Computed values

formula  symmetry  system  functional  remark  result
CaZnO$_{2}$  Pna2$_{1}$  $\mathrm{Li_{Ca}}$ defect  r²SCAN with HSE06 band edges  further charges may be stable  ZPL energy for electron capture by the 0 charge state 2.85 eV; relaxation energy E$_{rel}$ (electron capture, initial charge 0) 0.67 eV; avg. phonon energy (e⁻ capture at q = 0) 60 meV; lower-bound Huang-Rhys factor for capture of an electron by the defect with charge 0 11.1; classical CC-diagram barrier to nonradiative electron trapping by a defect of charge 0 1.78 eV; luminescence band maximum for radiative capture of an electron by the defect with charge 0 2.18 eV
AlAs$_{0.5}$Sb$_{0.5}$/In$_{0.6875}$Al$_{0.3125}$As, strained to InP (001)  -  -  HSE06 + spin-orbit coupling  -  conduction band offset of the second layer with respect to the first layer -0.656 eV; valence band offset of the first layer with respect to the second layer 0.093 eV; computed band gap of the first layer 1.566 eV; computed band gap of the second layer 1.003 eV
Ba$_{2}$GaBiP  P2$_{1}$/m  (10$\bar{1}$) facet, Bi-terminated, with Ba beneath  r²SCAN+rVV10  -  E$_{surf}$ 0.5 J m-2
LiCa$_{4}$B$_{3}$N$_{6}$  Im$\bar{3}$m  -  r²SCAN  -  elastic constant C$_{11}$ 176 GPa; elastic constant C$_{12}$ 49.5 GPa; elastic constant C$_{44}$ 46.5 GPa